Calculated properties

formula  space group  system  method  remark  result
Y$_{2}$Cu$_{2}$O$_{5}$  Pna2$_{1}$, #33  -  r2SCAN meta-GGA  -  upper limit of the phonon spectrum 632 cm^-1; average phonon frequency ⟨ω⟩ 314 cm^-1; Debye temperature θ$_{D}$ from the average phonon frequency 602 K; maximum phonon gap 0 cm^-1; vibrational energy at 0 K 58.4 meV/atom; constant-volume specific heat (Cv, 298 K) 0.471 J/(g K)
ordered PbHf$_{0.5}$Ti$_{0.5}$O$_{3}$  P2$_{1}$/c, #14  -  Meep, on r2SCAN with the gap of HSE06  -  efficiency η of a metalens zone (λ = 532 nm) 61 %
Ni$_{9}$MnTi$_{6}$O$_{24}$  R3, #146  -  r2SCANh  the magnetic order is undecided  total magnetic moment per atom 0.23 μB/atom
Hg$_{3}$Te$_{2}$Cl$_{2}$  I2$_{1}$3, #199  -  PBEsol+D3  -  formation energy -0.62 eV atom⁻¹
Ni$_{2}$RhB  Cmcm, #63  -  r2SCAN meta-GGA  -  compression modulus 253 GPa
Zn$_{3}$AsI$_{3}$  Pm, #6  -  r2SCAN+rVV10  -  VB1–VB2 splitting 0.14 eV
MnHg$_{3}$Se$_{4}$  P$\bar{4}$3m, #215  +1% biaxial strain in the (111) plane, other dimensions held  HSEsol  -  highest spin magnetic moment among all atomic sites 4.445 Bohr magnetons
WSe2  P63/mmc  Br migration by the interstitial mechanism, bulk 2H, charge -1  HSE06 hybrid DFT  r2SCAN's barrier changed by -0.36 eV from the smaller supercell to the larger, so it may not be converged in the cell's size  migration energy in the (0 0 1) plane 1.67 eV
NbWO4  P21  -  r2SCAN meta-GGA  -  maximum local magnetic moment 0.25 Bohr magnetons; μ_0M_s 0.00 T; FM stabilisation energy against the most favourable competing order -19 meV per magnetic atom
Pa3AcO8  R-3m  -  r2SCAN meta-GGA  -  net spin magnetisation including spin-orbit coupling 1.64 μB per formula unit
CsPb(BF$_{4}$)$_{3}$  Cm, #8  -  r2SCAN meta-GGA  -  average QTAIM charge of Cs 0.97 e; average QTAIM charge of Pb 1.70 e; average QTAIM charge of B 2.52 e; average QTAIM charge of F -0.85 e
Li$_{4}$FeAlO$_{6}$  C2, #5  -  r2SCAN+U shifted to the HSE06 gap  -  static refractive index n(0) 2.32; optical dielectric constant 5.38; refractive index at a wavelength of 589 nm 2.56; optical birefringence (λ → ∞) 0.172; birefringence at 589 nm 0.242; Abbe number 5.7
TaWMo$_{2}$  P4/mmm, #123  -  r2SCAN meta-GGA  -  mean Ta Bader volume 15.1 Å3; mean W Bader volume 16.9 Å3; mean Mo Bader volume 16.4 Å3
ordered BeS$_{0.5}$Te$_{0.5}$  I$\bar{4}$2d, #122  +2.4% biaxial strain in the (001) plane  DFT (PBEsol)  without LO-TO splitting  highest-frequency Γ mode without LO–TO splitting 573 cm^-1
Ga2B4N3As3  Amm2  -  HSE06+D3(BJ)  -  computed E$_{g}$^dir 1.538 eV; harmonic average of the effective mass of holes over crystal directions 0.470 mₑ
ordered Mg$_{0.5}$Cd$_{0.5}$SiAs$_{2}$  I$\bar{4}$, #82  mobile electrons  r2SCAN + spin-orbit coupling  -  peak relaxation-time-normalized power factor at 300 K with S at least 100 μV K⁻¹ in absolute value 3.9 ×10¹⁰ W/(m K² s); peak relaxation-time-normalized power factor at 600 K with S at least 100 μV K⁻¹ in absolute value 43 ×10¹⁰ W/(m K² s)